DFT results

* Mo2VHfN4 (space group P3m1, no. 156), (0001) plane strained biaxially by -1%: PBEsol+DMFT coefficient of the T-linear term in the electronic heat capacity 15.024 mJ/(mol K²)
* Co4CN (space group Fdd2, no. 43): PBEsol+DMFT coefficient of the T-linear term in the electronic heat capacity 18.552 mJ/(mol K²)
* Al2Ru (space group I4/mmm, no. 139): PBEsol+DMFT coefficient of the T-linear term in the electronic heat capacity 0.660 mJ/(mol K²)
* V3Mn4Ge (space group R-3m): PBEsol+DMFT coefficient of the T-linear term in the electronic heat capacity 41.824 mJ/(mol K²)
* Al4V2Y (space group I4/mmm, no. 139): PBEsol+DMFT coefficient of the T-linear term in the electronic heat capacity 11.977 mJ/(mol K²)
* VNbZr2N4 (space group Pmm2, no. 25): PBEsol+DMFT coefficient of the T-linear term in the electronic heat capacity 15.808 mJ/(mol K²)
* TiSb (space group P213, no. 198): PBEsol+DMFT coefficient of the T-linear term in the electronic heat capacity 3.450 mJ/(mol K²)
* Ti3Sn (space group Pm-3m): PBEsol+DMFT coefficient of the T-linear term in the electronic heat capacity 18.356 mJ/(mol K²)
* HfTi2Si6 (space group C222): PBEsol+DMFT coefficient of the T-linear term in the electronic heat capacity 9.036 mJ/(mol K²)
* ZnRhIrTa (space group I-4m2, no. 119): PBEsol+DMFT coefficient of the T-linear term in the electronic heat capacity 2.752 mJ/(mol K²)
* InRuSc2 (space group P4/mmm, no. 123), (110)-oriented surface, 4.6 Å slab: PBEsol+DMFT coefficient of the T-linear term in the electronic heat capacity 7.972 mJ/(mol K²)
* TiNb2C3 (space group Immm, no. 71): PBEsol+DMFT coefficient of the T-linear term in the electronic heat capacity 4.968 mJ/(mol K²)
* TlAuPdZr (space group F-43m, no. 216): PBEsol+DMFT coefficient of the T-linear term in the electronic heat capacity 3.564 mJ/(mol K²)
* CoNiZn2 (space group P4/mmm): PBEsol+DMFT coefficient of the T-linear term in the electronic heat capacity 21.080 mJ/(mol K²)
* Co4PtNi (space group P6/mmm), at 12 GPa: PBEsol+DMFT coefficient of the T-linear term in the electronic heat capacity 159.30 mJ/(mol K²)
* MoAu2Cu (space group P4/mmm): PBEsol+DMFT coefficient of the T-linear term in the electronic heat capacity 6.760 mJ/(mol K²)